Simulation summary

Ga vacancy in CsGaSe3 [P21/c] was studied in r2SCAN+rVV10 with HSE06 band edges (remark: further charges may be stable), where its emission width at 300 K (electron capture at charge 0) equals 0.48 eV.
In2Ga2BAs5 [I-4m2] (+4.5% uniaxial strain along [110]) was studied in HISS, where its volume equals 22.9 Å³ per atom.
Within r2SCAN+rVV10 shifted to the HSE06 gap, B₂F₈Mg [C2/m, monoclinic] is found to have a refractive index at 589 nm (along b) of 1.34, a refractive index at 589 nm (at 36° from c) of 1.34 and a refractive index at 589 nm (at 25° from a) of 1.36.
Ag₂Au₃ [P1̄, triclinic] was studied in r2SCAN, where its formation energy equals -0.06 eV per atom.
Within r2SCAN, CuSSe₂Y₄ [P2/m, monoclinic] is found to have a permittivity at 633 nm (ε1) of -0.75 and a permittivity at 633 nm (ε2) of 7.1.
Within r2SCAN, NbNiZn2 [P4/mmm] is found to have a plasma frequency of 5.54 eV, a rms Fermi velocity of 5.64 ×10⁵ m/s, a resistivity times mean free path of 9.63 ×10⁻¹⁶ Ω m², a lowest plasma frequency of 5.14 eV, a highest plasma frequency of 5.73 eV and a resistivity times mean free path along best axis of 8.70 ×10⁻¹⁶ Ω m².
Hf₃₀.₈Zr₇.₇O₃₀.₈N₃₀.₈ glass was studied in r2SCAN+rVV10 (remark: a learned potential made the glass; this method failed its lab check; its conductivities tend to be low), where its Allen-Feldman thermal conductivity (100 K) equals 0.415 W/(m K), its Allen-Feldman thermal conductivity (150 K) equals 0.565 W/(m K), its Allen-Feldman thermal conductivity (200 K) equals 0.681 W/(m K), its Allen-Feldman thermal conductivity (250 K) equals 0.767 W/(m K), its Allen-Feldman thermal conductivity (400 K) equals 0.908 W/(m K) and its Allen-Feldman thermal conductivity (500 K) equals 0.952 W/(m K).
Within r2SCAN, BBe₂F₂O₃Rb [R3̄c, rhombohedral] is found to have an electrons per atom (filled shells, F 2p) of 5.7 and a band centre from the valence band top (filled shells, F 2p) of -1.81 eV.